## Y3Ru2Au (space group P4/mmm)
PBEsol results
unit cell volume (6 atoms): 120.2 Å³

## RuCrO4 (space group Cmmm)
MACE-MPA-0 (machine-learned potential) results
unit cell volume: 128.4 Å³
number of formula units Z: 2
volume per atom: 10.70 Å³

## Ho2Co3Ga9 (space group Cmcm, orthorhombic)
r2SCAN results
unit cell volume (56 atoms): 853.4 Å³
volume per atom: 15.24 Å³

## CaPtIn5 (space group P4/mmm)
r2SCAN results
unit cell volume (Z = 1): 166.2 Å³
volume per atom: 23.74 Å³

## Sn3Si (space group P-4m2)
r2SCAN results
unit cell volume: 124.4 Å³
number of formula units Z: 1

## YBi2 (space group I4/mcm, tetragonal)
r²SCAN+rVV10 results
unit cell volume (Z = 4): 374.4 Å³

## FeV6Sb3O24 (space group R3, rhombohedral)
r²SCAN+U results
unit cell volume (hexagonal axes, 102 atoms): 1596 Å³
volume per atom: 15.65 Å³

## InAuPdSn (space group P3m1, trigonal)
PET-MAD-S 1.6 (machine-learned potential) results
unit cell volume: 84.87 Å³
number of formula units Z: 1
volume per atom: 21.22 Å³

## cerium(IV) silicate (space group I41/amd, tetragonal)
r2SCAN results
unit cell volume (24 atoms): 305.0 Å³

## olivine-type sodium tetrachlorozincate
r²SCAN+rVV10 results
unit cell volume (Z = 4): 679.3 Å³

## β-yttrium pyrosilicate
PBEsol results
unit cell volume (22 atoms): 285.1 Å³
volume per atom: 12.96 Å³

## C15 ZrNi2
mBEEF results
unit cell volume: 326.4 Å³
number of formula units Z: 8

## MgSc2ON2 (space group P21/m, monoclinic)
r2SCAN results
unit cell volume: 131.2 Å³
number of atoms in the cell: 12

## Hg5S4Se (space group I-4m2, tetragonal)
r2SCAN results
unit cell volume (20 atoms): 537.0 Å³

## GaAlO3 (space group Cm, monoclinic)
PBEsol results
unit cell volume: 200.0 Å³
number of atoms in the cell: 20

## V2MnSn5Si (space group C2, monoclinic)
PET-OMat-S (machine-learned potential) results
remark: doubtful: it relaxed to a cell whose proportions differ from the given one's by over 8%
unit cell volume: 354.2 Å³
number of atoms in the cell: 18
volume per atom: 19.68 Å³

## InGa5P4 (space group R3m, rhombohedral)
SevenNet-0 (machine-learned potential) results
unit cell volume (hexagonal axes): 665.8 Å³
number of formula units Z: 3

## thorium monosilicide (space group Fm-3m, cubic)
r²SCAN+rVV10 results
unit cell volume: 219.7 Å³
number of atoms in the cell: 8
volume per atom: 27.46 Å³

## Fe2PtPd (space group I4/mmm, tetragonal)
SevenNet-0 (machine-learned potential) results
unit cell volume (Z = 8): 442.3 Å³

## InAl (space group C2/m, monoclinic)
HSE06 results
remark: doubtful: it relaxed to a cell whose proportions differ from the given one's by over 8%
unit cell volume: 87.39 Å³
number of formula units Z: 2
volume per atom: 21.85 Å³

## NdGaTe2 (space group P21/m, monoclinic)
r2SCAN results
unit cell volume: 230.0 Å³
number of atoms in the cell: 8

## Ta2TiSi2C5 (space group P3m1)
OFR2 results
unit cell volume: 123.8 Å³
number of atoms in the cell: 10

## HfZrZn2In (space group Amm2, orthorhombic)
r2SCAN results
unit cell volume (Z = 2): 186.0 Å³

## CuAl3 (space group P-3m1, trigonal)
PET-OMat-S (machine-learned potential) results
unit cell volume: 59.97 Å³
number of formula units Z: 1
volume per atom: 14.99 Å³

## Cu4Sn3As (space group P3m1, trigonal)
r²SCAN+rVV10 results
unit cell volume (16 atoms): 286.4 Å³

## B2NAs (space group P-6m2, hexagonal)
rev-vdW-DF2 results
unit cell volume (Z = 1): 58.30 Å³

## Zn4Si2O7(OH)2·H2O (space group Imm2)
BLYP results
unit cell volume: 491.2 Å³
number of formula units Z: 2

## WRu2Al (space group Fm-3m)
PBE results
unit cell volume: 229.9 Å³
number of atoms in the cell: 16

## HfCl2F2 (space group I4/mmm)
r2SCAN results
unit cell volume: 250.8 Å³
number of formula units Z: 2

## LiLuGe2O6 (space group P312, trigonal)
r2SCAN results
unit cell volume (Z = 1): 101.5 Å³

## magnesium antimonide (space group Pn-3m, cubic)
r2SCAN results
unit cell volume: 290.0 Å³
number of atoms in the cell: 10
volume per atom: 29.00 Å³

## K5Eu2Si4O13F (space group P21/m, monoclinic)
r2SCAN results
unit cell volume: 762.5 Å³
number of formula units Z: 2
volume per atom: 15.25 Å³